Calculated properties

| Formula | Symmetry | Functional | Remark | Total magnetic moment per formula unit [μ_B] |
|---|---|---|---|---|
| inverse perovskite Ba₃PbO | - | r²SCAN+rVV10 | - | 0.00 |
| Fe2Ag3B | P21/m | r2SCAN meta-GGA | the magnetic order is undecided | 0.00 |
| NbReO6 | I4mm | vdW-DF-cx | - | 0.00 |
| GaAlAsP | R3m | r2SCAN meta-GGA | - | 0.00 |
| Pt₃P₄ | P1 | r²SCAN+rVV10 | - | 0.00 |
| spinel HgCr₂O₄ | - | r2SCAN meta-GGA | the magnetic order is undecided | 6.00 |
| TcGa₃₁Sn₈Sb₁₆Te₇I | Cm | r²SCAN+rVV10 | the magnetic order is undecided | 1.00 |
| Tl2PtF6 | Fm-3m | HSE06 hybrid DFT | - | 0.00 |
| Sm₃ThN₄ | Cmmm | r2SCAN meta-GGA | 4f moments left out | 0.00 |
| Ti2NiAl | I4/mmm | r2SCAN meta-GGA | - | 0.00 |
| KTaB₂O₆ | Pmn2₁ | r2SCAN meta-GGA | - | 0.00 |
| Cs₂GeI₃Cl | Imm2 | r²SCAN+rVV10 | - | 0.00 |